First-principles data

## crystal of GaAs grown at anion share 0.7 and a temperature of 800 °C, with zinc doping of 10^17.05 per cm³
VASP (PBEsol) results
log₁₀ of the hole density in cm⁻³: 17.05
log₁₀ of the concentration of compensating charges in cm⁻³: 14.54
common logarithm of the solubility per cubic centimeter: 20.78
dopant chemical potential relative to saturation: -1.38 eV

## 10^19.85 cm⁻³ Al-doped 4H-SiC from growth at 2000 °C and anion share 0.7
Our DFT code (r²SCAN) results
log₁₀ of the hole density in cm⁻³: 19.18
acceptor ionization energy: 0.160 eV
common logarithm of the solubility per cubic centimeter: 20.42
dopant chemical potential relative to saturation: -0.564 eV

## crystal of GaSe grown at anion share 1 and a temperature of 900 °C, with cadmium doping of 10^19.9 per cm³
VASP (PBEsol) results
log₁₀ of the hole density in cm⁻³: 19.80
log₁₀ of the concentration of compensating charges in cm⁻³: 18.9
dopant chemical potential relative to saturation: 0.549 eV

## solid solution of 47 mol% GaAs in InAs, Zn-doped at a level of 10^16.1 cm⁻³, grown under hydrogen (10^−1 bar, 500 °C, anion share 0.2) and thermally annealed at 400 °C
VASP (PBEsol) results
log₁₀ of the hole density in cm⁻³: 18.05
acceptor ionization energy: 0.0181 eV
common logarithm of the solubility per cubic centimeter: 19.94
dopant chemical potential relative to saturation: -0.825 eV

## WSe2, doped with 10^19.3 cm⁻³ Ta, grown at 600 °C with anion share 0.3 and 10^−3.5 bar of hydrogen, annealed at 425 °C
VASP (PBEsol with hybrid band edges) results
log₁₀ of the hole density in cm⁻³: 18.30
acceptor ionization energy: 0.158 eV
common logarithm of the solubility per cubic centimeter: 20.44
dopant chemical potential relative to saturation: -0.441 eV

## ZnTe, doped with 10^18 cm⁻³ Li, grown at 1000 °C with anion share 0.8
VASP (PBEsol with hybrid band edges) results
log₁₀ of the hole density in cm⁻³: 17.92
acceptor ionization energy: 0.0447 eV
common logarithm of the solubility per cubic centimeter: 21.08
dopant chemical potential relative to saturation: -0.711 eV

## ZnTe with 35% CdTe, doped with 10^20.2 cm⁻³ P, grown at 1000 °C with anion share 0.25
Our DFT code (r²SCAN) results
log₁₀ of the hole density in cm⁻³: 20.20
log₁₀ of the concentration of compensating charges in cm⁻³: 17.02

## crystal of SnSe grown at anion share 1 and a temperature of 670 °C, with sodium doping of 10^20.37 per cm³
VASP (PBEsol with hybrid band edges) results
log₁₀ of the hole density in cm⁻³: 20.37
acceptor ionization energy: 0.00163 eV
log₁₀ of the concentration of compensating charges in cm⁻³: 17.51
dopant chemical potential relative to saturation: -0.00951 eV

## Ge with 10% Si, doped with 10^20.47 cm⁻³ Ga, grown at 500 °C
Our DFT code (r²SCAN) results
log₁₀ of the hole density in cm⁻³: 20.47
common logarithm of the solubility per cubic centimeter: 20.63

## GaP, doped with 10^18.5 cm⁻³ C, grown at 1000 °C with anion share 0 and 10^−2 bar of hydrogen, annealed at 500 °C
VASP (PBEsol) results
log₁₀ of the hole density in cm⁻³: 18.41
acceptor ionization energy: 0.0392 eV
dopant chemical potential relative to saturation: 0.523 eV

## crystal of CdTe grown at anion share 1 and a temperature of 1000 °C, with lithium doping of 10^20.7 per cm³
VASP (PBEsol) results
log₁₀ of the hole density in cm⁻³: 20.06
log₁₀ of the concentration of compensating charges in cm⁻³: 19.98
common logarithm of the solubility per cubic centimeter: 21.42
dopant chemical potential relative to saturation: -0.121 eV

## SnS grown in a hydrogen ambient (10^−2.5 bar, 700 °C, anion share 1) with Na at a doping level of 10^19.1 cm⁻³ and given a post-growth anneal at 275 °C
VASP (PBEsol with hybrid band edges) results
remark: hydrogen from H2 or its compound with the anion, whichever gives it the lower chemical potential
log₁₀ of the hole density in cm⁻³: 19.89
log₁₀ of the concentration of compensating charges in cm⁻³: 14.73
common logarithm of the solubility per cubic centimeter: 20.55
dopant chemical potential relative to saturation: -0.479 eV